DFT results

1. cubic TmAu(110)/cubic Gd2O3(110): r2SCAN+rVV10 (remark: this method failed a lab check: work of separation) ideal work of separation 1.77 J m-2
2. tetragonal In(101)/rhombohedral NaBiO3(0001): r2SCAN+rVV10 (remark: this method failed a lab check: work of separation) ideal work of separation 1.68 J m-2
3. cubic MgSe(100)/hexagonal WSe2(0001): r2SCAN+rVV10 ideal work of separation 0.305 J m-2, closest atomic contact across the interface 3.64 Å, interfacial dipole energy -0.134 eV
4. tetragonal HfGeO4(001)/cubic CdTe(100): r2SCAN+rVV10 ideal work of separation 0.339 J m-2, closest atomic contact across the interface 2.54 Å, interfacial dipole energy -0.221 eV
5. cubic NaF(100)/tetragonal BaHI(001): r2SCAN+rVV10 ideal work of separation 0.156 J m-2, closest atomic contact across the interface 3.27 Å, interfacial dipole energy -0.0325 eV
6. cubic CaO(100)/orthorhombic BeSiN2(010): r2SCAN+rVV10 ideal work of separation 2.45 J m-2, closest atomic contact across the interface 1.76 Å, interfacial dipole energy -3.87 eV
7. orthorhombic OsP2(101)/orthorhombic Sr3Sn2O7(100), fit 2: r2SCAN+rVV10 ideal work of separation 0.827 J m-2, closest atomic contact across the interface 1.78 Å, interfacial dipole energy 3.99 eV
8. cubic PrHg(111)/hexagonal Ru(10-11), fit 2: r2SCAN+rVV10 ideal work of separation 3.26 J m-2, closest atomic contact across the interface 2.55 Å, contact potential difference Φ(PrHg) − Φ(Ru) -2.38 eV
9. cubic Bi4Ge3O12(100)/tetragonal XeIF7(001): r2SCAN+rVV10 ideal work of separation 0.185 J m-2, closest atomic contact across the interface 2.69 Å, interfacial dipole energy 0.492 eV
10. trigonal La2O2Se(0001)/cubic BaZrO3(100): r2SCAN+rVV10 ideal work of separation 1.28 J m-2, closest atomic contact across the interface 2.05 Å, interfacial dipole energy -0.03 eV
11. cubic Au(111)/rhombohedral GeSb2Te4(0001): r2SCAN+rVV10 (remark: this method failed a lab check: work of separation) ideal work of separation 0.758 J m-2
12. cubic Al(100)/monoclinic Ga2O3(100): r2SCAN+rVV10 (remark: this method failed a lab check: work of separation) ideal work of separation 0.643 J m-2